First-principles data

With r2SCAN+rVV10, we obtain for Na<sub>2</sub>Tl<sub>3</sub>GaBr<sub>6</sub> (#12) a conduction-band effective mass of 0.39 m₀.

With r2SCAN+U, we obtain for NbWO<sub>4</sub> (#65) a conduction-band effective mass of 0.90 m₀.

With r2SCAN meta-GGA, we obtain for GaAl<sub>2</sub>N<sub>3</sub> (#38) a conduction-band effective mass of 0.27 m₀.

When SiO2 (amorphous) is measured, the electron mass is 0.5 m_e (film, tunnelling effective mass, thermally grown thin oxide, Fowler-Nordheim tunnelling). With DFT-LDA, we obtain for beta-quartz SiO<sub>2</sub> (-0.8% uniaxial strain parallel to [0001]) a conduction-band effective mass of 0.53 m₀.

With r2SCAN+rVV10, we obtain for NaICl<sub>4</sub> (#15) a conduction-band effective mass of 2.70 m₀.

With r2SCAN meta-GGA, we obtain for NaEu(SeO<sub>4</sub>)<sub>2</sub> (#2) a conduction-band effective mass of 33.00 m₀.

Calculations on AlGaPSb (#9) with AK13 yield a conduction-band effective mass of 0.27 m₀.

With r2SCAN+rVV10, we obtain for SmDyBr3 (C2/m) a conduction-band effective mass of 1.70 m₀.